According to r2SCAN+rVV10, rhombohedral MgLi$_2$Ge$_2$Te$_2$Se$_2$ [No. 166] has a total magnetic moment of 0.00 μB/formula unit. According to r²SCAN, rhombohedral RuSiP$_3$O$_{11}$ [No. 167] has a net moment per formula unit of 0.00 μB. At the r²SCAN level, tetragonal Fe$_{14}$La$_2$C [No. 136] shows a total magnetic moment of 34.16 μB per formula unit. At the r²SCAN level, Mg6Ni [P-1] shows a net moment of 0.00 μB/formula unit. At the r2SCAN+rVV10 level, tetragonal SnBe$_2$SiAs$_4$ [No. 82] shows a net magnetic moment of 0.00 μB per formula unit. At the r²SCAN level, EuSi3 [P4/mmm] shows a magnetic moment per formula unit of 0.00 μB. According to r²SCAN, RuCo [Pm-3m] (remark: another spin order may be lower) has a magnetic moment of 3.46 μB/formula unit. At the r2SCAN+rVV10 level, monoclinic PuCuGeTe$_3$ [No. 11] shows a total magnetic moment of 0.00 μB per formula unit. According to r²SCAN, monoclinic RbBaSiO$_4$H [No. 4] has a total spin moment per formula unit of 0.00 μB. According to LDA, Y6Zr3N8F2 [R-3m] has a net moment per formula unit of 0.00 μB. According to r²SCAN, monoclinic YbNbP$_2$O$_8$ [No. 12] has a net moment of 1.00 μB/formula unit. At the r²SCAN level, rhombohedral Fe$_3$InO$_6$ [No. 146] (remark: another spin order may be lower) shows a total magnetic moment of 5.0 μB per formula unit. At the r²SCAN level, cubic Fe$_2$Mn$_3$ [No. 213] (remark: the magnetic order is undecided) shows a net magnetisation of 7.57 μB per formula unit. At the r²SCAN level, monoclinic Co$_3$Ca$_2$O$_8$ [No. 12] (remark: other calculations of this phase find no net moment) shows a net moment per formula unit of 3.00 μB. At the r²SCAN level, trigonal Cu$_2$ScP$_2$ [No. 164] shows a magnetic moment of 0.00 μB/formula unit. At the r²SCAN level, hexagonal Y$_2$CS [No. 194] shows a net moment per formula unit of 0.00 μB. According to r²SCAN, orthorhombic ZrLa$_2$Se$_5$ [No. 62] has a net moment per formula unit of 0.00 μB. At the r²SCAN level, orthorhombic VInRbO$_4$ [No. 44] shows a total spin moment of 0.00 μB/formula unit. According to r2SCAN+rVV10, rhombohedral La$_5$Sb$_4$S [No. 166] has a M$_{tot}$ per f.u. of 0.00 Bohr magnetons. At the LDA level, CoRuBr6 [C2/m] (remark: another spin order may be lower) shows a magnetic moment of 2.67 μB/formula unit. According to r2SCAN+D3, rhombohedral FeBiO$_3$ (remark: in its own antiferromagnetic order) has a M$_{tot}$ per f.u. of 0.00 Bohr magnetons. According to AM05, Ni2TiSn [Fm-3m] has a total magnetic moment per formula unit of 0.00 μB. At the r2SCAN+rVV10 level, monoclinic TiInSBr$_5$ [No. 7] shows a magnetic moment of 0.00 μB/formula unit. At the r²SCAN level, cubic Ba$_2$TlIO$_6$ [No. 225] shows a net magnetisation of 0.00 μB per formula unit. According to r²SCAN, CsIr2P2 [I4/mmm] has a total spin moment of 0.00 μB per formula unit. According to GGA-PBE, Cr4Ir7Sn6 [Im-3m] (remark: another spin order may be lower) has a net magnetisation of 14.01 μB per formula unit. According to r2SCAN+rVV10, orthorhombic Cd$_2$SiS$_4$ [No. 62] has a total spin moment of 0.00 μB/formula unit. At the r²SCAN level, Fe4CoNi [Pm] (remark: another spin order may be lower) shows a magnetic moment of 13.30 μB per formula unit. According to r2SCAN+U, orthorhombic TiMn$_3$Ca$_3$SrO$_{12}$ [No. 38] has a magnetic moment of 0.00 μB/formula unit. According to r2SCAN+U, triclinic Cr$_2$Mn$_3$Li$_5$O$_{10}$ [No. 2] has a total spin moment per formula unit of 0.00 μB. According to r²SCAN, cubic VNa$_6$H$_8$ [No. 225] has a magnetic moment of 0.00 μB/formula unit. According to r²SCAN, orthorhombic Mn$_2$YLa$_2$O$_7$ [No. 63] has a magnetic moment per formula unit of 0.00 μB.